Sr2Ir4Ge3As in P-4m2 / r2SCAN (remark: metallic, and in good metals electrons carry most of the heat) / Pugh's ductility index (B/G): 2.80 / longitudinal speed of sound: 4.31 km s⁻¹ / transverse speed of sound: 2.12 km s⁻¹ / average speed of sound: 2.38 km s⁻¹ / Debye characteristic temperature: 267 K / lower limit of lattice thermal conductivity: 0.67 W/m·K